Calculations on monoclinic Ba2Sr5 (C2/c, #15) with r²SCAN yield a resistivity times mean free path along worst axis of 183 ×10⁻¹⁶ Ω m². With PET-OMat-S (machine-learned potential), we obtain for Ti substituting for Hf in Hf6CN (P-31c) (1 in 24) a substitution energy of 0.13 eV. Calculations on electrons in the conduction band of trigonal Na2BaMg(PO4)2 (P-3, #147) with r2SCAN + spin-orbit coupling yield a highest power factor over relaxation time (300 K) of 2.9 ×10¹⁰ W/(m K² s), a highest power factor over relaxation time (600 K) of 7.9 ×10¹⁰ W/(m K² s) and a highest power factor over relaxation time (900 K) of 14 ×10¹⁰ W/(m K² s). Calculations on tetragonal SrAgSCl (P4/nmm, #129) (+2.4% uniaxial strain along [001]) with r2SCAN+D3(BJ)-ATM yield a lowest optical phonon at the zone centre (negative if imaginary) of 41.28 cm⁻¹, a mean electronic relative permittivity of 5.072 and a long-wavelength refractive index (mean over directions) of 2.252. With r²SCAN, we obtain for tetragonal La8CoRh5 (I-4, #82) a states at the Fermi level of 0.73 per eV per atom. Calculations on monoclinic La11Fe4Ge6 (C2/m, #12) with r²SCAN yield a magnetisation of 0.045 T and a spin polarisation at Fermi level of 38 %. With HSE, we obtain for monoclinic SrMnRuO5 (C2, #5) a calculated least direct gap of 2.13 eV. Calculations on hexagonal MgMoN2 (P63/mmc, #194) with r²SCAN yield a specific heat at 300 K of 0.461 J/(g K). With r²SCAN, we obtain for tetragonal SrHfZrIr2 (I-4m2, #119) a field gradient Vzz (Sr) of 3.80 ×10²¹ V/m², a field gradient's asymmetry (Sr) of 0.00, a quadrupole coupling size (Sr) of 28.1 MHz, a highest NQR line (Sr) of 4.68 MHz and a field gradient's asymmetry (Hf) of 0.00. Calculations on hexagonal AlZr3N2 (P63/mmc, #194) with r2SCAN with the coupling to phonons yield a Sommerfeld coefficient γ in r2SCAN, with any correction for spin-orbit coupling of 7.82 mJ/(mol K²). Calculations on the rhombohedral Cu3NbTe3Se (10-11) surface (R3m, #160) (terminated by half a layer of Cu, with Te beneath, from the bulk band edges) with HSE yield a surface electron affinity of 3.29 eV. Calculations on monoclinic Zr2S3 (C2/m, #12) with r²SCAN yield a volume of 20.5 Å³/atom.